USn2S4 in Pbam / r²SCAN+rVV10 / site-projected magnetic moment of U 1.90 μ_B
GaRhRuTa in I-4m2 / r2SCAN / 11 component of the elastic stiffness tensor in Voigt notation 345 GPa / 12 component of the elastic stiffness tensor in Voigt notation 200 GPa / 13 component of the elastic stiffness tensor in Voigt notation 197 GPa / 33 component of the elastic stiffness tensor in Voigt notation 367 GPa / 44 component of the elastic stiffness tensor in Voigt notation 116 GPa / 66 component of the elastic stiffness tensor in Voigt notation 162 GPa
Gd2I2Pb in P-3m1 / r²SCAN+rVV10 / ab-plane effective electron mass 0.27 m_e / me*[001] 1.0 m_e
BeCd2SeTe2 in Imm2 / mBJ / calculated energy band gap 1.85 eV
C11H8F7N2O3PS in Pc / HSE06 / calculated energy band gap 4.07 eV
Na3Co(CO3)(PO4) (sodium cobalt carbonophosphate) in P21 / r²SCAN+U / 11 component of the elastic stiffness tensor in Voigt notation 112 GPa / 12 component of the elastic stiffness tensor in Voigt notation 28.3 GPa / 13 component of the elastic stiffness tensor in Voigt notation 50.9 GPa / 22 component of the elastic stiffness tensor in Voigt notation 119 GPa / 23 component of the elastic stiffness tensor in Voigt notation 60.2 GPa / 33 component of the elastic stiffness tensor in Voigt notation 154 GPa
ScPdAu in I4mm / r2SCAN / worst-axis ρ0λ 14.0 ×10⁻¹⁶ Ω m²
Y2Ni3Ga in P63/mmc / r2SCAN (remark: metallic, and in good metals electrons carry most of the heat) / B/G 2.09 / longitudinal acoustic velocity 5.09 km/s / shear wave velocity 2.75 km/s / average sound velocity 3.07 km/s / characteristic Debye temperature Θ 363 K / minimum phonon thermal conductivity 0.93 W/m·K